Nb-W compound NbW in Cmmm by GGA-PBEsol => unit cell volume 65.72 Å³, number of formula units Z 2, volume per atom 16.43 Å³
mercury cadmium zinc telluride Hg2Cd2ZnTe5 in I-4m2 by r²SCAN+rVV10 => unit cell volume 665.6 Å³, number of formula units Z 2, volume per atom 33.28 Å³
hafnium titanium nitride HfTi2N in Cmmm by GGA-PBEsol => unit cell volume (Z = 2) 115.5 Å³
Ga3AlAsSb2P in Pm by r²SCAN => cell volume 199.9 Å³, number of formula units Z 1, volume per atom 24.98 Å³
As in Pm-3m by BLYP => cell volume 22.87 Å³, number of atoms in the cell 1, volume per atom 22.87 Å³
MgHg3S2Se2 in R3m by r²SCAN => volume of the conventional unit cell (hexagonal axes) 645.7 Å³, number of formula units Z 3
In2PAs in Cm by GFN1-xTB (tight binding) => unit cell volume 436.0 Å³, number of formula units Z 4
TiNbCN in P4/mmm by GGA-PBEsol => cell volume V (4 atoms) 40.92 Å³, volume per atom 10.23 Å³